Computed values

Rh3Pd2 (space group R-3m) by DFT (r2SCAN) => ΔE<sub>hull</sub> 30 meV/atom, cohesive energy E<sub>c</sub> 4.87 eV atom⁻¹, Fermi-level density of states 1.31 per eV per atom, Sommerfeld parameter γ from the bare DOS at E<sub>F</sub> 15.45 mJ/(mol K²), D<sub>calc</sub> 12.21 g/cc
PtRu (space group P4/nmm) by PBEsol+DMFT => electronic specific heat coefficient 4.838 mJ/(mol K²)
Ga<sub>3</sub>PdCa<sub>4</sub> (space group Pmm2) by DFT (r2SCAN) => ΔE<sub>hull</sub> 26 meV/atom, cohesive energy E<sub>c</sub> 3.20 eV atom⁻¹, Fermi-level density of states 0.51 per eV per atom, Sommerfeld parameter γ from the bare DOS at E<sub>F</sub> 9.60 mJ/(mol K²), D<sub>calc</sub> 3.86 g/cc
InNiCoSb (space group Pmma), +1.5% (100) biaxial strain by PBEsol+DMFT => electronic specific heat coefficient 25.412 mJ/(mol K²)
ScCuS<sub>2</sub> (space group C2/m) by DFT (r2SCAN) => C<sub>V</sub> at 50 K 20.8 J/(mol K), C<sub>V</sub> at 100 K 51.6 J/(mol K), C<sub>V</sub> at 200 K 81.2 J/(mol K), C<sub>V</sub> at 298 K 90.4 J/(mol K), C<sub>V</sub> at 600 K 97.2 J/(mol K), C<sub>V</sub> at 1000 K 98.8 J/(mol K)
In<sub>12</sub>NiSc<sub>4</sub> (space group Im-3m) by DFT (r2SCAN) => ΔE<sub>hull</sub> 62 meV/atom, cohesive energy E<sub>c</sub> 3.25 eV atom⁻¹, Fermi-level density of states 0.32 per eV per atom, Sommerfeld parameter γ from the bare DOS at E<sub>F</sub> 12.9 mJ/(mol K²), D<sub>calc</sub> 7.13 g/cc
MoCa<sub>2</sub>O<sub>4</sub> (space group I4/mmm) by PBEsol+DMFT => electronic specific heat coefficient 10.661 mJ/(mol K²)
NbP<sub>2</sub>S<sub>8</sub> (space group P-4n2) by DFT (r2SCAN) => lattice vibrational entropy at 50 K 31 J/(mol K), lattice vibrational entropy at 100 K 87 J/(mol K), lattice vibrational entropy at 200 K 195 J/(mol K), lattice vibrational entropy at 298 K 279 J/(mol K), lattice vibrational entropy at 600 K 453 J/(mol K), lattice vibrational entropy at 1000 K 588 J/(mol K)
BaSr3Ga2 (space group Pmc21) by DFT (r2SCAN) => ΔE<sub>hull</sub> 61 meV/atom, cohesive energy E<sub>c</sub> 2.47 eV atom⁻¹, Fermi-level density of states 0.55 per eV per atom, Sommerfeld parameter γ from the bare DOS at E<sub>F</sub> 7.74 mJ/(mol K²), D<sub>calc</sub> 3.81 g/cc
Pt<sub>6</sub>Co<sub>5</sub>V (space group Immm) by DFT (r2SCAN) => ΔE<sub>hull</sub> 16 meV/atom, cohesive energy E<sub>c</sub> 5.45 eV atom⁻¹, Fermi-level density of states 0.47 per eV per atom, Sommerfeld parameter γ from the bare DOS at E<sub>F</sub> 13.3 mJ/(mol K²), D<sub>calc</sub> 15.51 g/cc, E<sub>form</sub> (SOC) -0.244 eV atom⁻¹
TaRuSb (space group F-43m) by DFT (r2SCAN) => C<sub>V</sub> at 50 K 18.6 J/(mol K), C<sub>V</sub> at 100 K 46.5 J/(mol K), C<sub>V</sub> at 200 K 65.4 J/(mol K), C<sub>V</sub> at 298 K 70.5 J/(mol K), C<sub>V</sub> at 600 K 73.8 J/(mol K), C<sub>V</sub> at 1000 K 74.4 J/(mol K)
ordered RuGa<sub>0.5</sub>Al<sub>0.5</sub> (space group P4/mmm) by PBEsol+DMFT => electronic specific heat coefficient 4.830 mJ/(mol K²)
In-substituted CuAl (2 of 10 Al sites) by DFT (r2SCAN) => volume change vs. the unreacted elements -2.42 %, formation enthalpy -0.186 eV/atom, energy above the convex hull of competing phases 0.027 eV/atom
Na<sub>2</sub>P<sub>2</sub>S<sub>6</sub> (space group P2<sub>1</sub>/m) by DFT (r2SCAN) => C<sub>V</sub> at 50 K 70 J/(mol K), C<sub>V</sub> at 100 K 130 J/(mol K), C<sub>V</sub> at 200 K 189 J/(mol K), C<sub>V</sub> at 298 K 214 J/(mol K), C<sub>V</sub> at 600 K 239 J/(mol K), C<sub>V</sub> at 1000 K 245 J/(mol K)
ordered V<sub>3</sub>W<sub>0.5</sub>Mo<sub>0.5</sub> (space group P4/mmm) by DFT (r2SCAN) => ΔE<sub>hull</sub> 10 meV/atom, cohesive energy E<sub>c</sub> 5.26 eV atom⁻¹, Fermi-level density of states 1.28 per eV per atom, Sommerfeld parameter γ from the bare DOS at E<sub>F</sub> 12.04 mJ/(mol K²), D<sub>calc</sub> 8.72 g/cc, E<sub>form</sub> (SOC) -0.054 eV atom⁻¹
ordered W<sub>0.5</sub>Mo<sub>0.5</sub>Be<sub>2</sub> (space group P-3m1) by DFT (r2SCAN) => ΔE<sub>hull</sub> 0.0 meV/atom, cohesive energy E<sub>c</sub> 5.12 eV atom⁻¹, Fermi-level density of states 0.30 per eV per atom, Sommerfeld parameter γ from the bare DOS at E<sub>F</sub> 2.16 mJ/(mol K²), D<sub>calc</sub> 8.42 g/cc, E<sub>form</sub> (SOC) -0.323 eV atom⁻¹
δ-tungsten carbide by r2SCAN with the coupling to phonons => linear specific heat coefficient at the r2SCAN level 0.74 mJ/(mol K²) [measured: Sommerfeld coefficient = 0.79 mJ/(mol K²)]
AlNb<sub>2</sub>Sc (space group P4/mmm) by DFT (r2SCAN) => ΔE<sub>hull</sub> 112 meV/atom, cohesive energy E<sub>c</sub> 5.28 eV atom⁻¹, Fermi-level density of states 0.60 per eV per atom, Sommerfeld parameter γ from the bare DOS at E<sub>F</sub> 5.60 mJ/(mol K²), D<sub>calc</sub> 5.81 g/cc
HgCdTeSe (space group R3m) by r2SCAN+rVV10 => C<sub>V</sub> at 50 K 53.2 J/(mol K), C<sub>V</sub> at 100 K 81.2 J/(mol K), C<sub>V</sub> at 200 K 94.4 J/(mol K), C<sub>V</sub> at 298 K 97.2 J/(mol K), C<sub>V</sub> at 600 K 99.2 J/(mol K), C<sub>V</sub> at 1000 K 99.6 J/(mol K)
HfZr2NiPt2Al3 (space group Amm2) by DFT (r2SCAN) => ΔE<sub>hull</sub> 4 meV/atom, cohesive energy E<sub>c</sub> 5.93 eV atom⁻¹, Fermi-level density of states 0.22 per eV per atom, Sommerfeld parameter γ from the bare DOS at E<sub>F</sub> 4.68 mJ/(mol K²), D<sub>calc</sub> 9.66 g/cc, E<sub>form</sub> (SOC) -0.983 eV atom⁻¹
TiGeSi (space group C2/c) by r2SCAN+DMFT at 600 K with a fixed double counting => percentage of magnetic-ion-derived states at the poorer edge of the DMFT gap E<sub>g</sub>, reported as 0 if E<sub>g</sub> is zero or set by a wide band 0.00 %, electronic heat capacity coefficient by DMFT 2.64 mJ/(mol K²)
In<sub>9</sub>Pd<sub>4</sub>Ca<sub>11</sub> (space group Cmmm) by DFT (r2SCAN) => ΔE<sub>hull</sub> 26 meV/atom, cohesive energy E<sub>c</sub> 3.17 eV atom⁻¹, Fermi-level density of states 0.57 per eV per atom, Sommerfeld parameter γ from the bare DOS at E<sub>F</sub> 32.2 mJ/(mol K²), D<sub>calc</sub> 5.10 g/cc
IrRhCoFe (space group Pmmm) by DFT (r2SCAN) => ΔE<sub>hull</sub> 67 meV/atom, cohesive energy E<sub>c</sub> 5.55 eV atom⁻¹, Fermi-level density of states 0.56 per eV per atom, Sommerfeld parameter γ from the bare DOS at E<sub>F</sub> 5.32 mJ/(mol K²), D<sub>calc</sub> 13.08 g/cc, E<sub>form</sub> (SOC) -0.059 eV atom⁻¹
α-silver gallium oxide (AgGaO2) by a learned potential, quasi-harmonic to first order, at constant pressure, without any electrons' part, on a structure that the potential relaxed and DFT didn't => MLIP-predicted specific heat at constant pressure at 300 K 79.2 J/(mol K)
PtCu5Ga2 (space group Pbam) by DFT (r2SCAN) => ΔE<sub>hull</sub> 24 meV/atom, cohesive energy E<sub>c</sub> 4.07 eV atom⁻¹, Fermi-level density of states 0.31 per eV per atom, Sommerfeld parameter γ from the bare DOS at E<sub>F</sub> 5.84 mJ/(mol K²), D<sub>calc</sub> 10.68 g/cc, E<sub>form</sub> (SOC) -0.206 eV atom⁻¹
Ru<sub>4</sub>Sr<sub>4</sub>O<sub>11</sub> (space group P1) by DFT (r2SCAN) => C<sub>V</sub> at 50 K 74 J/(mol K), C<sub>V</sub> at 100 K 190 J/(mol K), C<sub>V</sub> at 200 K 331 J/(mol K), C<sub>V</sub> at 298 K 391 J/(mol K), C<sub>V</sub> at 600 K 450 J/(mol K), C<sub>V</sub> at 1000 K 466 J/(mol K)
ZrMn12 (space group C2) by DFT (r2SCAN) => ΔE<sub>hull</sub> 52 meV/atom, cohesive energy E<sub>c</sub> 3.41 eV atom⁻¹, Fermi-level density of states 0.53 per eV per atom, Sommerfeld parameter γ from the bare DOS at E<sub>F</sub> 16.1 mJ/(mol K²), D<sub>calc</sub> 6.41 g/cc
Sn<sub>2</sub>CuIr (space group P-3m1) by DFT (r2SCAN) => ΔE<sub>hull</sub> 74 meV/atom, cohesive energy E<sub>c</sub> 4.53 eV atom⁻¹, Fermi-level density of states 0.42 per eV per atom, Sommerfeld parameter γ from the bare DOS at E<sub>F</sub> 4.00 mJ/(mol K²), D<sub>calc</sub> 10.67 g/cc, E<sub>form</sub> (SOC) -0.138 eV atom⁻¹
PdAu3 (space group Pmm2) by PBEsol+DMFT => electronic specific heat coefficient 2.596 mJ/(mol K²)
IrCaTeO<sub>6</sub> (space group P-31c) by DFT (r2SCAN) => C<sub>V</sub> at 50 K 23.4 J/(mol K), C<sub>V</sub> at 100 K 63.9 J/(mol K), C<sub>V</sub> at 200 K 128.7 J/(mol K), C<sub>V</sub> at 298 K 166.5 J/(mol K), C<sub>V</sub> at 600 K 206.1 J/(mol K), C<sub>V</sub> at 1000 K 217.8 J/(mol K)
CaGeF (space group R-3m) by DFT (r2SCAN) => C<sub>V</sub> at 50 K 15.0 J/(mol K), C<sub>V</sub> at 100 K 40.8 J/(mol K), C<sub>V</sub> at 200 K 62.7 J/(mol K), C<sub>V</sub> at 298 K 69.0 J/(mol K), C<sub>V</sub> at 600 K 73.2 J/(mol K), C<sub>V</sub> at 1000 K 74.4 J/(mol K)
VWAs2 (space group Pmc21) by PBEsol+DMFT => electronic specific heat coefficient 7.968 mJ/(mol K²)